r2SCAN+rVV10 gives KSnS4 (P21/c) a distance to the next valence band of 0.07 eV.

DFT (r2SCAN) gives ordered Ga0.5Al0.5P (No. 122) a vibrational free energy (50 K) of 52 meV/atom, a vibrational free energy (100 K) of 50 meV/atom, a vibrational free energy (200 K) of 39 meV/atom, a vibrational free energy (298 K) of 20 meV/atom, a vibrational free energy (600 K) of -79 meV/atom and a vibrational free energy (1000 K) of -268 meV/atom.

In experiments on Be2B (Fm-3m), the formation enthalpy is -16.7 kcal/mol (298 K). AM05 gives antifluorite Be2B (No. 225) an energy of formation of 0.08 eV per atom.

DFT-LDA gives C2BiSbO6 (No. 160) a volume of 12.4 Å³ per atom.

DFT (r2SCAN) gives SnGa4Pd3La2 (No. 115) a unscreened plasma energy of free electrons of 4.12 eV, a least unscreened plasma energy over polarisations of 2.56 eV, a lowest plasmon of 12.81 eV, a plasmonic quality −ε1/ε2 at 633 nm of 0.16, a sunlight absorbed by an opaque piece of 41 % and a daylight through a 10 nm film of 26 %.

DFT (r2SCAN) predicts that Y2Rh3Ir2B4 (Fmmm) has an absorption of a small sphere in water (400 to 700 nm) of 17 μm²/μm³ and an absorption of a small sphere in water (700 to 1350 nm) of 4.6 μm²/μm³.

DFT (r2SCAN) predicts that NaLaScSbO6 (Pc) has a field gradient Vzz (Sb) of -0.92 ×10²¹ V/m², a field gradient's asymmetry (Sb) of 0.89, a quadrupole coupling size (Sb) of 12.1 MHz and a highest NQR line (Sb) of 3.25 MHz.

r2SCAN+rVV10 shifted to the HSE06 gap predicts that Tm3SmNa4Te8 (No. 166) has a refractive index at 589 nm (across c) of 3.06 and a refractive index at 589 nm (along c) of 2.73.

r2SCAN+rVV10 gives Pu2CeCs2Se6 (No. 12) a net moment of 0.91 μB per atom.

r2SCAN+rVV10 predicts that the (110) face of stannite-type CdCu2SiTe4 (outermost layer CdSiTe2, subsurface Te, from the bulk band edges) has a surface electron affinity of 4.25 eV.

DFT (r2SCAN) predicts that Zr2MgY (No. 99) has a plasma frequency of 3.03 eV, a rms Fermi velocity of 2.94 ×10⁵ m/s, a resistivity times mean free path of 17.2 ×10⁻¹⁶ Ω m², a lowest plasma frequency of 2.37 eV, a highest plasma frequency of 3.31 eV and a resistivity times mean free path along best axis of 14.4 ×10⁻¹⁶ Ω m².

r2SCAN+U predicts that the (001) surface of BaTmCuFeO5 (P4mm) (remark: may be polar) has a surface energy of 1.24 J/m².

DD-RSH-CAM gives a H interstitial defect in PtSi3P2 (No. 1) a transition level above valence band (+1/0) of 0.79 eV and a transition level below conduction band (+1/0) of 0.01 eV.

DFT (r2SCAN) predicts that Sc3SiC (No. 127) has an elastic constant (C11) of 228 GPa, an elastic constant (C12) of 63.6 GPa, an elastic constant (C13) of 52.6 GPa, an elastic constant (C33) of 233 GPa, an elastic constant (C44) of 82.1 GPa and an elastic constant (C66) of 105 GPa.

PBEsol+DMFT gives ZnNb2C (No. 194) (biaxial ε_∥ = -1%, (10-10) plane) a largest lasting moment of a d shell in the paramagnet of 0.071 μB, a largest instantaneous moment of a d shell of 1.705 μB and a mass enhancement of the quasiparticles of 1.091.

DFT (r2SCAN) predicts that TaRu3 (R-3m) has an electrons per atom (filled shells, Ta 5d) of 3.8, a band centre from the Fermi level (filled shells, Ta 5d) of -2.86 eV, an electrons per atom (filled shells, Ru 4d) of 7.2 and a band centre from the Fermi level (filled shells, Ru 4d) of -2.70 eV.

DFT (PBEsol) predicts that SnZn2Ni4Fe (No. 123) (remark: not the ground state) has an elastic constant C44 of 100.4 GPa, a Poisson's ratio (Hill average) of 0.400, a longitudinal speed of sound in a polycrystal of 4.892 km/s, a transverse speed of sound in a polycrystal of 2.001 km/s and an elastic Debye temperature of 292.2 K.

r2SCAN+rVV10 gives amorphous B42Si40Al11Zn7 oxide (remark: a learned potential made the glass) a harmonic heat capacity (500 K) of 1.01 J/(g K) and a harmonic heat capacity (600 K) of 1.08 J/(g K).

r2SCAN+U gives NbCoCa2O6 (No. 14) (at a temperature of 600 K) a median free path (heat carriers) of 23 nm, a median speed (heat carriers) of 4.0 km/s and a median lifetime (heat carriers) of 4.5 ps.

r2SCAN+U predicts that alpha-Cr2CaO4 has a mean electron mass of 3.40 electron masses.

hybrid DFT (HSE06) predicts that Mn2Mg3Si4O14 (No. 15) has a computed band gap of 3.94 eV.

DFT (r2SCAN) gives Ga3RhCa3 (No. 44) a shear modulus of 24 GPa and a Young's modulus of 60 GPa.

r2SCAN+rVV10 predicts that Sc2Zn3LiS6 (No. 156) has a bulk modulus of 74 GPa.

DFT (r2SCAN) predicts that Rh6ScSb4 (No. 187) has a permittivity at 633 nm (ε1) of 4.8 and a permittivity at 633 nm (ε2) of 20.

r2SCAN+SOC predicts that conduction electrons in ZnCd2MgTe4 (No. 82) has a highest power factor over relaxation time (300 K) of 1.4 ×10¹⁰ W/(m K² s), a highest power factor over relaxation time (600 K) of 5.6 ×10¹⁰ W/(m K² s) and a highest power factor over relaxation time (900 K) of 14 ×10¹⁰ W/(m K² s).

SevenNet-0 (machine-learned potential) gives AlInPAs (No. 156) an elastic constant C44 of 24.06 GPa, a Poisson's ratio (Hill average) of 0.322, a Vickers hardness (empirical estimate) of 3.986 GPa, a longitudinal speed of sound in a polycrystal of 4.924 km/s, a transverse speed of sound in a polycrystal of 2.524 km/s and an elastic Debye temperature of 288.6 K.

DFT (r2SCAN) predicts that the (110) face of Co7Ge3 (No. 12) has a work function of 4.61 eV.

HSE06+SOC predicts that conduction electrons in TaAs2 (No. 12) has a highest power factor over relaxation time (300 K) of 9.1 ×10¹⁰ W/(m K² s), a highest power factor over relaxation time (600 K) of 28 ×10¹⁰ W/(m K² s) and a highest power factor over relaxation time (900 K) of 45 ×10¹⁰ W/(m K² s).

r2SCAN+U gives UCrBiO6 (No. 163) a sizes of spin moments (with spin-orbit coupling, Cr) of 2.39 μB.

DFT (r2SCAN) gives the (110) face of Co5Ti3B2 (No. 127) (outermost layer 2 Ti, subsurface TiCo2) a work function of 3.41 eV.

r2SCAN shifted to the HSE06 gap predicts that CoCaN3 (No. 12) has a refractive index at 589 nm (nearly perpendicular to the ac plane) of 2.02, a refractive index at 589 nm (at 10° from a) of 2.49 and a refractive index at 589 nm (nearly perpendicular to the ab plane) of 4.18.

DFT (r2SCAN) gives a complex of a vacancy on the N sublattice and C at the B position in zinc-blende BN (remark: C_B–v_N can rearrange into a lower defect; at or just beyond a band edge in HSE06) a transition level above valence band (+3/+2) of -0.68 eV.